According to r²SCAN, LuTiAl6 [#123] has a formation enthalpy of -0.43 eV per atom. According to r²SCAN, KCoCrSe3 [#11] has a formation enthalpy of -0.85 eV per atom. According to r²SCAN, MgFe2O4 [#63] has a formation enthalpy of -1.97 eV per atom. In the lab, MgFe2O4 (Fd-3m) shows a formation enthalpy of -341.4 kcal/mol, or -2.115 eV/atom (298 K). At the HSEsol level, SrGa2Te2Se2 [#66] shows a formation enthalpy of -1.03 eV per atom. According to r²SCAN, SrCaCu4O6 [#11] has a formation enthalpy of -1.51 eV per atom. According to HSE06, Gd2Pd2O7 [#227] has a formation enthalpy of -1.88 eV per atom. According to r²SCAN+U, Na4NiO3 [#9] has a formation enthalpy of -1.30 eV per atom. According to HSE06, AgBiO3 [#12] has a formation enthalpy of -0.50 eV per atom. According to r²SCAN, Ba4InBi [C2/c] has a formation enthalpy of -0.68 eV per atom. According to r²SCAN+U, NaMn3(CO3)4 [R32] has a formation enthalpy of -1.81 eV per atom. At the r²SCAN level, HfNb2Ru5B2 [#65] shows a formation enthalpy of -0.62 eV per atom. At the r²SCAN level, ScRu3Ge [#129] shows a formation enthalpy of -0.40 eV per atom. According to r²SCAN+rVV10, C9H8N2O7 [Fdd2] has a formation enthalpy of -0.45 eV per atom. At the PBEsol level, AgAsSe [#62] shows a formation enthalpy of -0.02 eV per atom. According to r²SCAN, CoCu3Ga6 [#156] has a formation enthalpy of -0.13 eV per atom. According to r²SCAN, Ho3WB7 [Cmcm] has a formation enthalpy of -0.68 eV per atom. At the r²SCAN level, MgCoP [#62] shows a formation enthalpy of -0.57 eV per atom. At the r²SCAN level, V3Rh5 [#38] shows a formation enthalpy of -0.40 eV per atom. According to r²SCAN, CaCu5-type YCu5 [P6/mmm] has a formation enthalpy of -0.19 eV per atom. At the r²SCAN-L level, Sc2Ge [P63/mmc] shows a formation enthalpy of -0.59 eV per atom. At the HSE06 level, Ca3MoO6 [#148] shows a formation enthalpy of -2.73 eV per atom. According to MACE-MPA-0 (machine-learned potential), Ni2Cu3Al2 [#12] has a formation enthalpy of -0.31 eV per atom. According to r²SCAN, Zr5Sn2Ge2 [#64] has a formation enthalpy of -0.74 eV per atom. At the r²SCAN level, PbHg4S2Se3 [#44] shows a formation enthalpy of -0.24 eV per atom. According to TM, In5GaNAs5 [#8] (remark: doubtful: it includes the strain energy of another functional's geometry) has a formation enthalpy of -0.08 eV per atom. At the r²SCAN+rVV10 level, CsBa2I5 [#71] shows a formation enthalpy of -1.98 eV per atom. According to r²SCAN, BaRhIn4 [#63] has a formation enthalpy of -0.51 eV per atom. According to r²SCAN, Na3ScAl2Se6 [C2/m] has a formation enthalpy of -1.38 eV per atom. According to r²SCAN, MgZrCoRh [#216] has a formation enthalpy of -0.46 eV per atom. According to SevenNet-0 (machine-learned potential), Al5N3O3 [#25] has a formation enthalpy of -2.09 eV per atom. According to r²SCAN, La2Pt4CuSi3 [#115] has a formation enthalpy of -1.08 eV per atom. At the RPA@r²SCAN level, Sc2HfZrN4 [#123] (superlattice, 1/1 stacking) shows a formation enthalpy of -2.00 eV per atom.